compound; symmetry; system; functional; total magnetic moment per atom [μB per atom]
ordered HgGa2Ge0.5Si0.5P4; P-42m, no. 111; -; HSE06; 0.00
CsCrTe2; R3m; at 1.5 GPa; MN15; 0.75
In2CoSn; P63/mmc, no. 194; -; WC; 0.18
Cu2Ge2Te3; R3; -; r²SCAN+rVV10; 0.00
KLi2CeCl6; R3, no. 146; -; r²SCAN+U; 0.10
K3FeO3; C2/m, no. 12; -; r²SCAN+U; 0.00
FePdSb4; P2/m, no. 10; -; r2SCAN; 0.00
Ca2CoPdO5; Cmc21, no. 36; -; r²SCAN+U; 0.00